Computed values

## Li8SnO6 in R-3
DFT-r2SCAN results
net magnetization: 0.00 μB/atom

## orthorhombic tantalum digermanide (TaGe2) in Pnma, #62
r2SCAN+rVV10 results
net magnetization: 0.00 μB/atom

## cubic LaLiMg2 in Fm-3m, #225
DFT-r2SCAN results
net magnetization: 0.00 μB/atom

## TaW3B4 in Pmm2
DFT-r2SCAN results
net magnetization: 0.00 μB/atom

## cubic BrMoS in F-43m, #216
r2SCAN+rVV10 results
net magnetization: 0.00 μB/atom

## orthorhombic NiSi3Ta3W2 in Amm2, #38
DFT-PBE results
net magnetization: 0.00 μB/atom

## rhombohedral Li6PoTl in R-3m, #166
DFT-r2SCAN results
net magnetization: 0.00 μB/atom

## Cs2OsO2Cl4 in I4/mmm
r2SCAN+rVV10 results
net magnetization: 0.00 μB/atom

## orthorhombic K2S4TaTl in Cmc2_1, #36
r2SCAN+rVV10 results
net magnetization: 0.00 μB/atom

## monoclinic PdSSe in P2_1/c, #14
vdW-DF3-opt2 results
net magnetization: 0.00 μB/atom

## Ta2Ni2Ru in I4/mmm
DFT-r2SCAN results
net magnetization: 0.00 μB/atom

## rhombohedral FLi3O in R-3m, #166
DFT-r2SCAN results
net magnetization: 0.00 μB/atom